Simulation summary

cubic magnesium ruthenium antimonide (MgRu2Sb) [Fm-3m, No. 225]; r2SCAN; DOS at the Fermi level (SOC included) 0.36 per eV per atom
CaLaPt8B2 [P6/mmm]; r2SCAN; DOS at the Fermi level (SOC included) 0.38 per eV per atom; cohesive energy with SOC 5.69 eV per atom
rhombohedral nickel silver antimonide (Ni3AgSb8) [R-3, No. 148]; r2SCAN; DOS at the Fermi level (SOC included) 0.32 per eV per atom
Ta2Mn5AlB2 [P4/mbm]; r2SCAN; DOS at the Fermi level (SOC included) 0.35 per eV per atom; cohesive energy with SOC 5.06 eV per atom
monoclinic intermetallic MgPdSn2 [P2_1/m, No. 11]; r2SCAN; DOS at the Fermi level (SOC included) 0.31 per eV per atom
tetragonal lanthanum rhodium tin germanide (La2Rh4SnGe3) [P-4m2, No. 115]; r2SCAN; DOS at the Fermi level (SOC included) 0.57 per eV per atom
orthorhombic intermetallic CaIrInGa [Cmc2_1, No. 36]; r2SCAN; DOS at the Fermi level (SOC included) 0.50 per eV per atom
monoclinic rubidium thorium plutonium sulfide (Rb2ThPuS4) [P2/m, No. 10]; r2SCAN+rVV10; DOS at the Fermi level (SOC included) 0.62 per eV per atom
SrIr3Sn2 [P6/mmm]; r2SCAN; DOS at the Fermi level (SOC included) 0.41 per eV per atom
monoclinic intermetallic Mg2Ag8Sn [C2/m, No. 12]; r2SCAN; DOS at the Fermi level (SOC included) 0.26 per eV per atom
orthorhombic intermetallic YPt2Al5 [Immm, No. 71]; r2SCAN; DOS at the Fermi level (SOC included) 0.26 per eV per atom; cohesive energy with SOC 4.96 eV per atom
Sc6Ru5Pt [Cmmm]; r2SCAN; DOS at the Fermi level (SOC included) 0.54 per eV per atom; cohesive energy with SOC 5.71 eV per atom
rhombohedral intermetallic Ti4Ni3Ir [R-3m, No. 166]; r2SCAN; DOS at the Fermi level (SOC included) 1.03 per eV per atom; cohesive energy with SOC 5.35 eV per atom
Ag9Al2Sn [P4/mmm]; r2SCAN; DOS at the Fermi level (SOC included) 0.30 per eV per atom
W2MoMnB4 [Pmm2]; r2SCAN; DOS at the Fermi level (SOC included) 0.31 per eV per atom
BaSr3Pt8 [R3m]; r2SCAN; DOS at the Fermi level (SOC included) 0.60 per eV per atom
Cr2Te2ICl [Pmm2]; r2SCAN+rVV10; DOS at the Fermi level (SOC included) 0.19 per eV per atom
tetragonal intermetallic WPt3Zn2 [P4/mmm, No. 123]; r2SCAN; DOS at the Fermi level (SOC included) 0.40 per eV per atom; cohesive energy with SOC 4.79 eV per atom
monoclinic intermetallic Rh3Pt2Cu [C2/m, No. 12]; r2SCAN; DOS at the Fermi level (SOC included) 1.19 per eV per atom; cohesive energy with SOC 5.01 eV per atom
monoclinic cerium plutonium hafnium nitride (Ce2PuHf3N6) [C2/m, No. 12]; r2SCAN; DOS at the Fermi level (SOC included) 0.65 per eV per atom
monoclinic intermetallic Ba2IrIn [Cm, No. 8]; r2SCAN+rVV10; DOS at the Fermi level (SOC included) 0.79 per eV per atom
Ba2Pd3AuGe4 [P-4m2]; r2SCAN; DOS at the Fermi level (SOC included) 0.50 per eV per atom
orthorhombic intermetallic W2Rh5Pt [Amm2, No. 38]; r2SCAN; DOS at the Fermi level (SOC included) 0.79 per eV per atom; cohesive energy with SOC 6.10 eV per atom
tetragonal intermetallic Mg2Pt9In [P4/mmm, No. 123]; r2SCAN; DOS at the Fermi level (SOC included) 0.86 per eV per atom
rhombohedral intermetallic LaPt4Ga2Al [R-3m, No. 166]; r2SCAN; DOS at the Fermi level (SOC included) 0.26 per eV per atom
tetragonal titanium nickel antimonide (TiNi14Sb) [P4/mmm, No. 123]; r2SCAN; DOS at the Fermi level (SOC included) 1.13 per eV per atom
orthorhombic intermetallic ScHfCu6 [Pmm2, No. 25]; r2SCAN; DOS at the Fermi level (SOC included) 0.43 per eV per atom; cohesive energy with SOC 4.34 eV per atom
tetragonal intermetallic WFe3Pd12 [P4/mmm, No. 123]; r2SCAN; DOS at the Fermi level (SOC included) 0.39 per eV per atom
tetragonal USbTe [P4/nmm, No. 129]; r2SCAN+rVV10; DOS at the Fermi level (SOC included) 0.52 per eV per atom
tetragonal intermetallic WNi9Al2 [P4/mmm, No. 123]; r2SCAN; DOS at the Fermi level (SOC included) 0.25 per eV per atom; cohesive energy with SOC 4.97 eV per atom
Hf4AlC2Se [P-6m2]; r2SCAN; DOS at the Fermi level (SOC included) 0.18 per eV per atom
orthorhombic intermetallic WPt [Amm2, No. 38]; r2SCAN; DOS at the Fermi level (SOC included) 0.56 per eV per atom; cohesive energy with SOC 6.54 eV per atom